Simulation summary

Within PET-MAD-S 1.6 (machine-learned potential), B5N2P3 in Imm2 is found to have a cell volume V (20 atoms) of 184.7 Å³.
BiTlCs2S3 in Pnma was studied in r2SCAN+rVV10, where its cell volume V (Z = 4) equals 1029 Å³.
Within r2SCAN+rVV10, C5H7BrO2Pd in P-1 is found to have a cell volume V (Z = 2) of 348.2 Å³ and a volume per atom of 10.88 Å³.
CoRhBaP2 in I-4m2 was studied in PET-OMat-S (machine-learned potential), where its cell volume V equals 191.6 Å³ and its number of atoms in the cell equals 10.
BaSn5 in P6/mmm was studied in PBEsol, where its cell volume V equals 185.3 Å³ and its number of atoms in the cell equals 6.
Al2GaLi3O6 in C2/m was studied in PBE+D3(BJ), where its cell volume V equals 202.1 Å³ and its number of atoms in the cell equals 24.
BiDyK2Te4 in P2/m was studied in r2SCAN+rVV10, where its cell volume V equals 285.0 Å³ and its number of formula units Z equals 1.
CuPdAsO in P4/nmm was studied in r2SCAN, where its cell volume V (8 atoms) equals 132.1 Å³.
Within PBEsol, Ni4Sc8ZnLi3 in I4/mmm is found to have a cell volume V of 558.2 Å³, a number of atoms in the cell of 32 and a volume per atom of 17.44 Å³.
Within PET-OMat-S (machine-learned potential), Cu4SiGeS6 in P1 is found to have a cell volume V (12 atoms) of 219.6 Å³ and a volume per atom of 18.30 Å³.
Within PET-OMat-S (machine-learned potential), Pt5Rh3Ag in Fmm2 is found to have a cell volume V of 549.8 Å³ and a number of atoms in the cell of 36.
Pb4C3Ge in P-43m was studied in PBE+D3(BJ), where its cell volume V equals 179.2 Å³, its number of atoms in the cell equals 8 and its volume per atom equals 22.41 Å³.
SnRb2TeO6 in P-31c was studied in r2SCAN, where its cell volume V equals 336.4 Å³ and its number of formula units Z equals 2.
Within HSE06+D3, K4GeP4S12 in C2/c is found to have a cell volume V of 2035 Å³, a number of atoms in the cell of 84 and a volume per atom of 24.23 Å³.
Within vdW-DF-cx, Sn2HfSe6 in R-3 is found to have a cell volume V (hexagonal axes) of 706.5 Å³ and a number of atoms in the cell of 27.
Within r2SCAN, TiBaSO2 in P4/mmm is found to have a cell volume V (5 atoms) of 80.75 Å³.